Task: estimate the r2SCAN+U+rVV10 result for Cl12Cs4Mn3Sn (Im-3m, No. 229).
Answer: electron density of states mass 2.4 m_e, effective density of conduction states at 300 K 9.2e+19 per cm³, distance to the next conduction band of its spin 0.00 eV, hole mass 2.2 m_e, hole density of states mass 2.5 m_e and effective density of valence states at 300 K 1e+20 per cm³

Q: What does r²SCAN give for Ag4Zr (I4/m, No. 87)?
A: The calculated band gap is 0.0 eV.

Q: What does r²SCAN give for BaAu2In3 (C2/m)?
A: The states at Fermi level with spin-orbit coupling is 0.38 per eV per atom.

Task: estimate the GGA-PBEsol result for ordered Ga0.5Al0.5As (R3m, No. 160).
Answer: volume 23 Å³/atom

Task: estimate the evGW0@r2SCAN result for AgInS2 (C2/m, No. 12).
Answer: calculated band gap 2.2 eV
Experimentally, AgInS2 (phase not stated) has a band gap of 1.95 eV.

Q: What does r²SCAN give for TeTl (Fm-3m, No. 225)?
A: The magnetic moment is 0.0 μB/atom.

Q: What does r²SCAN give for Li2O3Pt (C2/m, No. 12)?
A: The electron effective mass is 1.27 m_e.

Q: What does r²SCAN give for Co3ErSi2 (Imma, No. 74)?
A: The states at the Fermi level is 0.28 per eV per atom.

Task: estimate the r2SCAN with HSE06 band edges result for a Zn vacancy (V(Zn)) in GaInO6Zn3 (R3m, No. 160) (Wyckoff 3a (0, 0, 0.12), at the chemical potential limit that most favors the defect).
Answer: formation energy with Fermi level at valence band top (charge -2) 6.86 eV

Q: What does r²SCAN give for NaTcO(AsO4) (C2/c)?
A: The largest atomic moment is 1.64 μB and the magnetisation is 0.36 T.

Q: What does r²SCAN give for Ni3Si (I4/mmm, No. 139)?
A: The states at the Fermi level is 1.03 per eV per atom.

Q: What does r2SCAN+rVV10 give for Br5Na2Pu (Cmcm, No. 63)?
A: The site moments (Pu) is 4.78 μB.